Hg3O2Cl2 [P21/c] | r²SCAN | m*$_{DOS}$ (electrons): 0.29 mₑ | conduction-band effective DOS at room temperature: 3.9e+18 cm⁻³ | energy separation between the two lowest conduction bands: 2.73 eV | hole effective mass: 1.8 mₑ | m*$_{DOS}$,h: 3.9 mₑ | valence-band effective DOS at room temperature: 2e+20 cm⁻³
RbTlMgF$_4$ [I4mm, #107] | r²SCAN | m*$_{DOS}$ (electrons): 3.2 mₑ | conduction-band effective DOS at room temperature: 1.4e+20 cm⁻³ | energy separation between the two lowest conduction bands: 1.41 eV | hole effective mass: 1.3 mₑ | m*$_{DOS}$,h: 4.8 mₑ | valence-band effective DOS at room temperature: 2.7e+20 cm⁻³
Ba3Fe2ZrO8 [P-3m1] | r²SCAN+U | m*$_{DOS}$ (electrons): 8.1 mₑ | conduction-band effective DOS at room temperature: 5.8e+20 cm⁻³ | ΔE to next CB (same spin): 0.00 eV | hole effective mass: 6.4 mₑ | m*$_{DOS}$,h: 12 mₑ | valence-band effective DOS at room temperature: 1.1e+21 cm⁻³
(NH$_4$)$_2$NbCl$_6$ [Fm$\bar{3}$m, #225] | r²SCAN+rVV10 | m*$_{DOS}$ (electrons): 2.4 mₑ | conduction-band effective DOS at room temperature: 9.4e+19 cm⁻³ | ΔE to next CB (same spin): 0.00 eV | energy separation to the opposite-spin conduction band minimum: 0.47 eV | hole effective mass: 4.6 mₑ | m*$_{DOS}$,h: 7.7 mₑ
Tl$_3$UNp$_2$Te$_6$ [C2/m, #12] | r²SCAN+rVV10 | m*$_{DOS}$ (electrons): 1.3 mₑ | conduction-band effective DOS at room temperature: 3.7e+19 cm⁻³ | ΔE to next CB (same spin): 0.09 eV | energy separation to the opposite-spin conduction band minimum: 0.55 eV | hole effective mass: 1.0 mₑ | m*$_{DOS}$,h: 0.72 mₑ
LuAc2SbO7 [Imma] | r²SCAN | m*$_{DOS}$ (electrons): 0.42 mₑ | conduction-band effective DOS at room temperature: 6.9e+18 cm⁻³ | energy separation between the two lowest conduction bands: 1.85 eV | hole effective mass: 1.5 mₑ | m*$_{DOS}$,h: 2.2 mₑ | valence-band effective DOS at room temperature: 8.3e+19 cm⁻³
Na$_2$HfSe$_3$ [C2/m, #12] | r²SCAN | m*$_{DOS}$ (electrons): 0.87 mₑ | conduction-band effective DOS at room temperature: 2e+19 cm⁻³ | energy separation between the two lowest conduction bands: 0.18 eV | hole effective mass: 0.74 mₑ | m*$_{DOS}$,h: 1.1 mₑ | valence-band effective DOS at room temperature: 3e+19 cm⁻³
C$_{22}$H$_{16}$Cl$_4$CuS$_{18}$ [P$\bar{1}$, #2] | r²SCAN+rVV10 | m*$_{DOS}$ (electrons): 8.0 mₑ | conduction-band effective DOS at room temperature: 5.7e+20 cm⁻³ | ΔE to next CB (same spin): 0.35 eV | energy separation to the opposite-spin conduction band minimum: 0.01 eV | hole effective mass: 14 mₑ | m*$_{DOS}$,h: 8.4 mₑ
C25H32F6NO2PRu [P1] | r²SCAN+rVV10 | m*$_{DOS}$ (electrons): 4.6 mₑ | conduction-band effective DOS at room temperature: 2.5e+20 cm⁻³ | energy separation between the two lowest conduction bands: 0.21 eV | hole effective mass: 32 mₑ | m*$_{DOS}$,h: 16 mₑ | valence-band effective DOS at room temperature: 1.7e+21 cm⁻³
ZnS2O6·6H2O [P-1] | r²SCAN+rVV10 | m*$_{DOS}$ (electrons): 1.6 mₑ | conduction-band effective DOS at room temperature: 5.1e+19 cm⁻³ | energy separation between the two lowest conduction bands: 0.64 eV | hole effective mass: 8.9 mₑ | m*$_{DOS}$,h: 12 mₑ | valence-band effective DOS at room temperature: 1.1e+21 cm⁻³
Ba$_3$Sr$_9$Al$_4$O$_{16}$F$_4$ [P422, #89] | r²SCAN | m*$_{DOS}$ (electrons): 0.82 mₑ | conduction-band effective DOS at room temperature: 1.9e+19 cm⁻³ | energy separation between the two lowest conduction bands: 0.00 eV | hole effective mass: 2.2 mₑ | m*$_{DOS}$,h: 3.7 mₑ | valence-band effective DOS at room temperature: 1.8e+20 cm⁻³
Mo3Se2S4 [P3m1] | r²SCAN+rVV10 | m*$_{DOS}$ (electrons): 2.1 mₑ | conduction-band effective DOS at room temperature: 7.7e+19 cm⁻³ | energy separation between the two lowest conduction bands: 0.01 eV | hole effective mass: 1.0 mₑ | m*$_{DOS}$,h: 1.1 mₑ | valence-band effective DOS at room temperature: 2.8e+19 cm⁻³
Rb$_2$Mn$_2$InCl$_7$ [I4/mmm, #139] | r²SCAN+U+rVV10 | m*$_{DOS}$ (electrons): 1.1 mₑ | conduction-band effective DOS at room temperature: 3e+19 cm⁻³ | ΔE to next CB (same spin): 0.08 eV | hole effective mass: 2.3 mₑ | m*$_{DOS}$,h: 4.7 mₑ | valence-band effective DOS at room temperature: 2.6e+20 cm⁻³
GeV$_4$Se$_4$S$_4$ [F$\bar{4}$3m, #216] | r²SCAN | m*$_{DOS}$ (electrons): 1.2 mₑ | conduction-band effective DOS at room temperature: 3.5e+19 cm⁻³ | ΔE to next CB (same spin): 0.25 eV | hole effective mass: 5.6 mₑ | m*$_{DOS}$,h: 9.6 mₑ | valence-band effective DOS at room temperature: 7.5e+20 cm⁻³
LaAgTeSe [P2$_1$/c, #14] | r²SCAN+rVV10 | m*$_{DOS}$ (electrons): 0.47 mₑ | conduction-band effective DOS at room temperature: 8.1e+18 cm⁻³ | energy separation between the two lowest conduction bands: 0.80 eV | hole effective mass: 0.48 mₑ | m*$_{DOS}$,h: 0.54 mₑ | valence-band effective DOS at room temperature: 9.9e+18 cm⁻³
Pb$_3$ZrTi$_2$O$_9$ [Cm, #8] | r²SCAN | m*$_{DOS}$ (electrons): 3.3 mₑ | conduction-band effective DOS at room temperature: 1.5e+20 cm⁻³ | energy separation between the two lowest conduction bands: 0.51 eV | hole effective mass: 0.60 mₑ | m*$_{DOS}$,h: 1.0 mₑ | valence-band effective DOS at room temperature: 2.7e+19 cm⁻³
La3MoO7 [Pmn21] | r²SCAN+U | m*$_{DOS}$ (electrons): 5.1 mₑ | conduction-band effective DOS at room temperature: 2.9e+20 cm⁻³ | ΔE to next CB (same spin): 0.00 eV | energy separation to the opposite-spin conduction band minimum: 0.43 eV | hole effective mass: 4.7 mₑ | m*$_{DOS}$,h: 2.5 mₑ
KBe2(BO3)F2 [R-3c] | r²SCAN | m*$_{DOS}$ (electrons): 0.59 mₑ | conduction-band effective DOS at room temperature: 1.1e+19 cm⁻³ | energy separation between the two lowest conduction bands: 1.01 eV | hole effective mass: 3.3 mₑ | m*$_{DOS}$,h: 6.4 mₑ | valence-band effective DOS at room temperature: 4.1e+20 cm⁻³
K3La2DyTe6 [C2/m, #12] | r²SCAN+rVV10 | m*$_{DOS}$ (electrons): 1.4 mₑ | conduction-band effective DOS at room temperature: 4.2e+19 cm⁻³ | energy separation between the two lowest conduction bands: 0.15 eV | hole effective mass: 0.70 mₑ | m*$_{DOS}$,h: 1.2 mₑ | valence-band effective DOS at room temperature: 3.5e+19 cm⁻³
C5H16Cl2MgO9P2 [P-1] | r²SCAN+rVV10 | m*$_{DOS}$ (electrons): 12 mₑ | conduction-band effective DOS at room temperature: 1e+21 cm⁻³ | energy separation between the two lowest conduction bands: 0.00 eV | hole effective mass: 22 mₑ | m*$_{DOS}$,h: 11 mₑ | valence-band effective DOS at room temperature: 9.5e+20 cm⁻³
CaCe$_2$Se$_2$F$_4$ [I4/mmm, #139] | r²SCAN | m*$_{DOS}$ (electrons): 0.96 mₑ | conduction-band effective DOS at room temperature: 2.4e+19 cm⁻³ | ΔE to next CB (same spin): 0.15 eV | hole effective mass: 4.2 mₑ | m*$_{DOS}$,h: 4.7 mₑ | valence-band effective DOS at room temperature: 2.5e+20 cm⁻³
Rb$_2$(SH)I [P2$_1$/m, #11] | r²SCAN+rVV10 | m*$_{DOS}$ (electrons): 0.36 mₑ | conduction-band effective DOS at room temperature: 5.5e+18 cm⁻³ | energy separation between the two lowest conduction bands: 0.58 eV | hole effective mass: 5.2 mₑ | m*$_{DOS}$,h: 4.1 mₑ | valence-band effective DOS at room temperature: 2.1e+20 cm⁻³
CdZnS$_2$ [Pmc2$_1$, #26] | r²SCAN | m*$_{DOS}$ (electrons): 0.18 mₑ | conduction-band effective DOS at room temperature: 1.9e+18 cm⁻³ | energy separation between the two lowest conduction bands: 1.23 eV | hole effective mass: 0.94 mₑ | m*$_{DOS}$,h: 1.1 mₑ | valence-band effective DOS at room temperature: 3e+19 cm⁻³
Gd$_3$ONS$_2$ [C2/m, #12] | r²SCAN | m*$_{DOS}$ (electrons): 1.9 mₑ | conduction-band effective DOS at room temperature: 6.3e+19 cm⁻³ | ΔE to next CB (same spin): 0.06 eV | hole effective mass: 1.8 mₑ | m*$_{DOS}$,h: 2.7 mₑ | valence-band effective DOS at room temperature: 1.1e+20 cm⁻³